Simulation summary

With r2SCAN meta-GGA, we obtain for the (110) surface of Zr2WSi2 in P4/mbm (ending in Zr2Si2 over Si) an electron work function of 4.2 eV.
Calculations on rock-salt NiO (+0.8% biaxial strain in the (001) plane) with DFT (PBEsol) (remark: not the ground state; doubtful) yield a strain energy per atom of 0.751 meV/atom and a half-trace of the in-plane stress tensor (compression negative) of 1.974 GPa.
Calculations on Cd2IrSr2 in C2/m with MACE-MPA-0 (machine-learned potential) yield a bulk modulus B0 of 35 GPa.
Calculations on RbAu2PSe4 in I222 with r2SCAN meta-GGA yield a conduction-band effective mass of 0.74 m₀.
With PBEsol+SOC, we obtain for NiHf2 in I4/mcm a superconducting gap Δ of 0.051 meV, a London magnetic penetration depth of 150 nm, a superconducting coherence length of 460 nm, a Sommerfeld constant γ including the electron-phonon factor (1 + λ) of 6.8 mJ/(K² mol of formula units), an electronic density of states N(EF) for both spin directions of 0.67 per eV per atom and a ħω_p of 1.6 eV.
With HSE06+SOC, we obtain for p-type carriers in As2SeS2 in P2_1/c a Seebeck coefficient (1e+18 cm⁻³ doping, 600 K) of 664 μV/K, a Seebeck coefficient (1e+19 cm⁻³ doping, 600 K) of 466 μV/K, a Seebeck coefficient (1e+20 cm⁻³ doping, 600 K) of 272 μV/K and a Seebeck coefficient (1e+21 cm⁻³ doping, 600 K) of 106 μV/K.
With r²SCAN+rVV10, we obtain for CdTl2SiS4 in I-42m a Vzz at the Tl nucleus of -9.35 ×10²¹ V/m², a ηQ(Tl) of 0.53, a Vzz at the Cd nucleus of -9.02 ×10²¹ V/m², a ηQ(Cd) of 0.00, a Vzz at the Si nucleus of -0.39 ×10²¹ V/m² and a ηQ(Si) of 0.00.
With r²SCAN+rVV10 with HSE06 band edges, we obtain for a Se_i center in WSeS in P-6m2 (in the growth that favours it most) a formation energy with the Fermi level at midgap of 3.97 eV.
Calculations on Sn2ZrS3Se3 in P3m1 with TASK yield a hole effective mass mh* harmonically averaged over directions of 0.607 m₀.
Calculations on GaInAgZr in Pmmm with r2SCAN meta-GGA yield an average interband contribution to Im(ε) in the 800–2500 nm range of 21.
Calculations on Fr2TlAs in Amm2 with r²SCAN+rVV10 shifted to the HSE06 gap yield a theoretical absorption onset relative to the band gap of 0.02 eV, a photon energy hν at the 10 per micron onset of direct absorption of 1.33 eV, an α at 589 nm (direct transitions only) of 25 per μm and an ideal solar cell efficiency for a 0.5 μm thick absorber with direct absorption only of 14.2 %.
Calculations on AuNi4Pu in F-43m with r2SCAN meta-GGA yield a Pu local moment of 4.43 μB and a Ni local moment of -0.45 μB.
Calculations on Ni12CuSn3 in P4/mmm with r2SCAN meta-GGA yield a net spin moment with SOC of 2.87 μB per formula unit.
Calculations on MnZn3S4 in P3m1 with r2SCAN meta-GGA yield a me* (∥ ab) of 4.1 m₀ and a c-axis electron effective mass of 5.7 m₀.
With r²SCAN, from the Fermi surface, we obtain for ordered Sr0.5Ca0.5N2 in P4/mmm a mean plasma frequency of 0.73 eV.
Calculations on C10H13NO in P2_1 with r²SCAN+rVV10 yield a 2p-projected electron count per N site in the occupied bands of 3.8 and a band center ε_2p − E_VBM of occupied N states of -4.71 eV.